Computed values

orthorhombic Th<sub>6</sub>PdC<sub>4</sub> [#63] by Boltzmann equation in r²SCAN (remark: without scattering by electrons; metallic, and in good metals electrons carry most of the heat; the lattice part leaves out scattering by electrons, so may be too high) -> ratio of the best direction's lattice thermal conductivity to the worst's at 300 K by the Boltzmann equation in r2SCAN 2.37, lattice thermal conductivity in its worst direction at 300 K by the Boltzmann equation in r2SCAN 2.19 W/(m K), mean lattice thermal conductivity at 300 K by the Boltzmann equation in r2SCAN 3.39 W/(m K)